At the DFT (r2SCAN) level, LaIr3Pt2 [P6/mmm] shows an elastic shear modulus of 97.5 GPa, a Young's modulus E of 256 GPa, a lateral contraction ratio ν of 0.31, a crystal density of 16.9 g/cc, an incompressibility K of 224 GPa and a universal anisotropy of 0.22.

At the DFT (r2SCAN) level, tetragonal BaCoAuP (barium cobalt gold phosphide) [P4/nmm] shows an elastic shear modulus of 32.8 GPa, a Young's modulus E of 85.9 GPa, a lateral contraction ratio ν of 0.31, a crystal density of 8.22 g/cc, an incompressibility K of 74.4 GPa and a universal anisotropy of 1.2.

At the DFT (r2SCAN) level, rhombohedral V<sub>2</sub>ZnC (vanadium zinc carbide) [R3m] shows an elastic shear modulus of 100 GPa, a Young's modulus E of 252 GPa, a lateral contraction ratio ν of 0.26, a crystal density of 6.30 g/cc, an incompressibility K of 173 GPa and a universal anisotropy of 0.07.

According to DFT (r2SCAN), tetragonal V<sub>4</sub>SiSb<sub>2</sub> [I4/mcm] has an elastic shear modulus of 78 GPa and a Young's modulus E of 181 GPa.

At the DFT (r2SCAN) level, tetragonal Ta<sub>5</sub>Co<sub>4</sub>P<sub>4</sub> (tantalum cobalt phosphide) [I4/m] shows an elastic shear modulus of 131 GPa, a Young's modulus E of 335 GPa, a lateral contraction ratio ν of 0.28, a crystal density of 12.4 g/cc, an incompressibility K of 248 GPa and a universal anisotropy of 0.05.

At the DFT (r2SCAN) level, monoclinic FeCo<sub>3</sub> intermetallic [P2/m] shows an elastic shear modulus of 109 GPa, a Young's modulus E of 277 GPa, a lateral contraction ratio ν of 0.27, a crystal density of 8.63 g/cc, an incompressibility K of 202 GPa and a universal anisotropy of 0.87.

According to DFT (r2SCAN), tetragonal Zr<sub>6</sub>CN<sub>2</sub> [P4<sub>2</sub>/mnm] has an elastic shear modulus of 99 GPa and a Young's modulus E of 251 GPa.

At the DFT (r2SCAN) level, tetragonal Th<sub>2</sub>SnO<sub>2</sub> (thorium tin oxide) [I4/mmm] shows an elastic shear modulus of 46 GPa and a Young's modulus E of 121 GPa.